First-principles data

- Al1 In2 N1 Sb2 (space group P3m1, No. 156): DFT-PBEsol density of states N(E) averaged over approximately EF ± 0.2 eV 0.223 states/eV per atom, polycrystalline shear modulus in the Voigt-Reuss-Hill approximation 17.79 GPa, Young's modulus E in the Hill approximation 48.16 GPa, stiffness matrix element C11 73.36 GPa, stiffness matrix element C12 41.40 GPa, stiffness matrix element C13 39.62 GPa
- Li1 Mo1 O11 P2 W1 (space group Cm, No. 8): r²SCAN+U Curie–Weiss temperature -7.9 K
- Cu1 Hf1 Ni1 (space group Cmmm, No. 65): DFT-r2SCAN avg. Bader charge (Hf) 1.52 e, avg. Bader charge (Ni) -0.83 e, avg. Bader charge (Cu) -0.69 e
- Ga1 Ge1 N1 Sr2 (space group P2₁/m, No. 11), C_N center, optimal growth conditions for forming the defect: r²SCAN with HSE06 band edges defect formation energy at mid-gap 2.35 eV
- Hf3 O12 Sr4 Zr1 (space group P1̄, No. 2), Y_Sr center (site 2 of 2), site fraction 1/8: DFT-r2SCAN cell length a 5.734 angstrom, b 5.809 angstrom, c-axis lattice parameter 8.157 angstrom, ⟨d⟩ from the doped site to its 8 NNs 2.526 angstrom, change in cell volume per atom -0.915 %
- amorphous Al₂O₃ with a crystalline V₃TaN₄ metal gate, with 2 interfacial O atoms per nm²: r²SCAN with HSE06 band edges (remark: a learned potential made the glass; doubtful) Schottky barrier to the valence band 3.88 eV
- Ba1 Ga2 Sn4 (space group Cmmm, No. 65): DFT-r2SCAN Ga NQCC (absolute value) 14.2 MHz, highest-frequency Ga NQR line 7.69 MHz
- LiMn₂(PO₄)₂·2H₂O (space group P1, No. 1): r²SCAN+U convex hull distance ΔE_hull 19 meV/atom, ρ_calc 3.01 g cm⁻³
- Be1 Pb4 S1 Se4 (space group R3m, No. 160): B3PW91 calculated band gap 1.55 eV
- Co2 Ni9 Rh1 (space group P4/mmm, No. 123), neutral Co_Rh center, 48 atoms per supercell: r²SCAN+rVV10 density of states N(E) averaged over approximately EF ± 0.4 eV 1.059 states/eV per atom, spin polarization near the Fermi level -71.72 %, net spin magnetization integrated over the cell 48.12 μB, maximum atom-resolved spin moment 2.070 μB
- Ba3 Sb3 Sr2 (space group P6₃/mcm, No. 193): r²SCAN+rVV10 effective DOS Nv (T = 300 K) 1.1e+20 cm⁻³, spacing between the uppermost valence band and the next one of like spin 0.00 eV
- Li2 O6 Sb1 Ta1 (space group R3, No. 146): DFT-HSE06 calculated smallest direct band-gap energy Eg,dir 5.32 eV, calculated band gap including spin-orbit coupling 4.91 eV, calculated smallest same-k valence-to-conduction gap with SOC 5.32 eV
- TiSnO4 (space group I-4m2), electrons: HSE06+SOC Seebeck coefficient α for a doping density of 1e+18/cm³ at 300 K -602 μV K⁻¹, Seebeck coefficient α for a doping density of 1e+19/cm³ at 300 K -403 μV K⁻¹, Seebeck coefficient α for a doping density of 1e+20/cm³ at 300 K -205 μV K⁻¹, Seebeck coefficient α for a doping density of 1e+21/cm³ at 300 K -41 μV K⁻¹
- Mn1 O7 Sb1 Y2 (space group Imma, No. 74): r²SCAN+U and HSE06 highest infrared-active longitudinal optical mode frequency 756 cm^-1
- Cu1 Rh2 Sn2 (space group Pmma, No. 51): DFT-r2SCAN L* 72, CIELAB a* 1, CIELAB b* 3, chroma C* 3
- NaLuO2 (space group P63/mmc), -1% uniaxial strain along [1-100]: DFT-HSE06 calculated band gap 5.34 eV
- Th(NO3)2(OH)2·2H2O (space group C2/c), electrons: HSE06+SOC (remark: The electrons are so heavy that they may hop rather than move in bands, which the calculation assumes) Seebeck coefficient α for a doping density of 1e+18/cm³ at 900 K -774 μV K⁻¹, Seebeck coefficient α for a doping density of 1e+19/cm³ at 900 K -575 μV K⁻¹, Seebeck coefficient α for a doping density of 1e+20/cm³ at 900 K -377 μV K⁻¹, Seebeck coefficient α for a doping density of 1e+21/cm³ at 900 K -178 μV K⁻¹
- Ge1 Pd2 Pt2 Si1 (space group P4/nmm, No. 129), 2/2 superlattice: DFT (LDA) density of states N(E) averaged over approximately EF ± 0.4 eV 0.213 states/eV per atom
- LaHfIr2Zn (space group I-4m2): DFT-r2SCAN distance between nearest iridium atoms 2.64 angstrom, nearest-neighbour bond length d(Hf–Ir) 2.65 angstrom, nearest-neighbour bond length d(Ir–Zn) 2.65 angstrom, nearest-neighbour bond length d(La–Ir) 3.20 angstrom
- Al4 Co1 Gd2 Si2 (space group I4/mmm, No. 139): PET-OMat-S (machine-learned potential) stiffness matrix element C44 53.92 GPa, polycrystalline Poisson's ratio ν (Hill average) 0.213, longitudinal wave speed cL in a polycrystal 5.663 km/s, transverse sound velocity vt of the polycrystalline aggregate 3.420 km/s, elastic Debye temperature θD 427.0 K
- HfTiO₄ (hafnium titanate) (space group I4̄m2, No. 119), (101) slab, outermost layer O, subsurface Hf, from the bulk band edges: DFT-HSE06 E_vac − E_CBM 3.24 eV
- Cmcm SnSe(111) on Ama2 Sr2SnS4(010): r²SCAN+rVV10 with HSE06 band edges Ev(film) - Ev(substrate) 1.56 eV, Ec(film) - Ec(substrate) -1.54 eV
- Ga6 Mn2 P1 (space group P4/mmm, No. 123): DFT-r2SCAN total magnetic moment per atom 0.00 μ_B/atom
- amorphous Al64P25B11 oxide: r²SCAN+rVV10 (remark: a learned potential made the glass) volumetric mass density 2.797 g cm⁻³, tensile modulus 101.102 GPa, mean cationic coordination number ⟨CN⟩ 4.204, mean bond length 1.696 angstrom, formation energy per atom (E_form) -2.916 eV/atom
- Bi6 Np1 O12 (space group R3̄, No. 148): DFT-r2SCAN Np spin moment magnitude (with SOC) 0.96 μB, net spin magnetisation including spin-orbit coupling 0.95 μB per formula unit
- Al1 Ga5 P4 Sb2 (space group Pmm2, No. 25): DFT (LDA) (remark: doubtful: it includes the strain energy of another functional's geometry) formation energy -0.29 eV/atom
- Zn5TeSe4 (space group I-4m2): DFT-r2SCAN Zn root mean square displacement (1D RMSD) at 0 K 0.049 angstrom, Te root mean square displacement (1D RMSD) at 0 K 0.038 angstrom, Se root mean square displacement (1D RMSD) at 0 K 0.042 angstrom
- Be15FeO16 (space group Cm): DFT-r2SCAN modulus of rigidity (G) 140 GPa, tensile modulus 345 GPa
- pyrochlore Y₂Pt₂O₇, 600 K: DFT-r2SCAN 50% thermal conductivity accumulation frequency at 100 nm grain size 81 cm^-1, 90% thermal conductivity accumulation frequency at 100 nm grain size 194 cm^-1
- Al1 Sr1 (space group Cmcm, No. 63), neutral Vac_Sr center, 32 atoms per supercell: DFT-r2SCAN density of states N(E) averaged over approximately EF ± 0.4 eV 0.669 states/eV per atom
- Mn1 O4 Te1 (space group P2₁/c, No. 14): r²SCAN+U avg. Bader charge (Mn) 1.62 e, avg. Bader charge (Te) 3.41 e, avg. Bader charge (O) -1.26 e
- orthorhombic PtSi (101)/orthorhombic TiSi (110): r²SCAN+rVV10 work of separation per unit area 2.73 J m⁻², minimum distance across the interface d_min 2.32 angstrom, interfacial contact potential 1.02 eV